Calculated properties

Crystal & Symmetry & Functional & Total magnetic moment [μB per formula unit] \\
\hline
tetragonal MgRu₂ZnSi₂ & P4̄m2, tetragonal & r²SCAN & 0.00 \\
cubic TiRh₂Zn & Fm3̄m, cubic & r²SCAN & 0.00 \\